rhombohedral Rb₃Sm₃ZrSe₈ [R3̄m, #166] / r2SCAN+rVV10 / m*_DOS (electrons) 0.72 mₑ / electron effective density of states (Nc) at room temperature 1.5e+19 per cm³ / energy separation between the two lowest conduction bands 0.18 eV / effective mass (holes) 0.71 mₑ / DOS effective mass m*_DOS (holes) 1.6 mₑ / valence-band effective DOS at room temperature 5.3e+19 per cm³
Fe2AuBr8 [C2/m] / r2SCAN+U+rVV10 / m*_DOS (electrons) 4.6 mₑ / electron effective density of states (Nc) at room temperature 2.5e+20 per cm³ / gap to the next-higher conduction band in the same spin channel 0.89 eV / effective mass (holes) 6.3 mₑ / DOS effective mass m*_DOS (holes) 7.2 mₑ / valence-band effective DOS at room temperature 4.8e+20 per cm³
monoclinic Ag₅AuF₆ [C2/m, #12] / r²SCAN / m*_DOS (electrons) 1.3 mₑ / electron effective density of states (Nc) at room temperature 3.9e+19 per cm³ / energy separation between the two lowest conduction bands 2.47 eV / effective mass (holes) 1.9 mₑ / DOS effective mass m*_DOS (holes) 3.7 mₑ / valence-band effective DOS at room temperature 1.8e+20 per cm³
trigonal RbGdMo₂O₈ [P3̄m1, #164] / r²SCAN / m*_DOS (electrons) 1.7 mₑ / electron effective density of states (Nc) at room temperature 5.6e+19 per cm³ / gap to the next-higher conduction band in the same spin channel 0.00 eV / opposite-spin CB edge relative to the overall CB minimum 0.14 eV / effective mass (holes) 5.8 mₑ / DOS effective mass m*_DOS (holes) 13 mₑ